Calculated properties

Cr3GeC in Cmcm was studied in DFT (PBE), where its unit cell volume equals 228.2 Å³ and its number of atoms in the cell equals 20.
Within r2SCAN meta-GGA, Y3CSe2 in Immm is found to have a unit cell volume (Z = 2) of 258.1 Å³ and a volume per atom of 21.51 Å³.
Ca3SrTaNbO9 in P3m1 was studied in DFT (PBEsol), where its unit cell volume equals 223.5 Å³ and its number of atoms in the cell equals 15.
Within PET-OMat-S (machine-learned potential), MgGaN in P4/nmm is found to have a unit cell volume of 77.76 Å³ and a number of formula units Z of 2.
alpha-Zr in P63/mmc was studied in DFT-LDA, where its unit cell volume (2 atoms) equals 43.89 Å³ and its volume per atom equals 21.94 Å³.
YRhSi in I41md was studied in r2SCAN meta-GGA, where its unit cell volume equals 235.8 Å³, its number of atoms in the cell equals 12 and its volume per atom equals 19.65 Å³.
Within r2SCAN meta-GGA, CaCuSb in P-62m is found to have a unit cell volume of 199.0 Å³ and a number of atoms in the cell of 9.
Within r2SCAN+rVV10, Pb3O2 in P4/nmm is found to have a unit cell volume of 234.0 Å³ and a number of formula units Z of 2.
Within r2SCAN meta-GGA, Rh2CuAl in P4/mmm is found to have a unit cell volume of 51.69 Å³ and a number of formula units Z of 1.
Within r2SCAN meta-GGA, Zn4ScTe6 in P-3m1 is found to have a unit cell volume (Z = 1) of 320.9 Å³ and a volume per atom of 29.17 Å³.
cubic lead zirconium oxide was studied in r2SCAN meta-GGA, where its unit cell volume (Z = 1) equals 72.07 Å³.
Within r2SCAN meta-GGA, BiP9 in P2_1/m is found to have a unit cell volume of 498.4 Å³ and a number of formula units Z of 2.
RbSc3In3(NO2)F20 in P-1 was studied in r2SCAN meta-GGA, where its unit cell volume (Z = 1) equals 459.9 Å³ and its volume per atom equals 15.33 Å³.
K3MnO4 (potassium hypomanganate) in P2_13 was studied in r2SCAN+U, where its unit cell volume (32 atoms) equals 553.0 Å³.
Within r2SCAN+rVV10, AcB3O6 in R-3c is found to have a unit cell volume (hexagonal axes, 60 atoms) of 730.2 Å³ and a volume per atom of 12.17 Å³.
Within HSE06 hybrid DFT, CdZn4O5 in R3m is found to have a unit cell volume (hexagonal axes, 30 atoms) of 381.8 Å³.
Within HSEsol, CsRbSn2I6 in Imm2 is found to have a unit cell volume (20 atoms) of 909.6 Å³.
Within r2SCAN meta-GGA, HfWVC3 in P3m1 is found to have a unit cell volume (6 atoms) of 63.28 Å³.
Cd2SeTe in R3m was studied in DFT (PBE), where its unit cell volume (hexagonal axes) equals 395.0 Å³ and its number of formula units Z equals 3.
Within DFT (PBEsol), B4P2AsSb in Pmm2 is found to have a unit cell volume of 107.9 Å³, a number of formula units Z of 1 and a volume per atom of 13.49 Å³.
Within PET-OMAD-S+D3(BJ) (machine-learned potential), Be2SSe in I-42d is found to have a unit cell volume of 240.1 Å³ and a number of atoms in the cell of 16.
Mg2PtO4 in Pbam was studied in optB86b-vdW, where its unit cell volume equals 144.5 Å³, its number of atoms in the cell equals 14 and its volume per atom equals 10.32 Å³.
TiNb2CN2 in P-3m1 was studied in WC, where its unit cell volume equals 62.16 Å³ and its number of atoms in the cell equals 6.
ZrSe3 (zirconium triselenide) in P2_1/m was studied in r2SCAN+D3(BJ), where its unit cell volume (8 atoms) equals 191.8 Å³.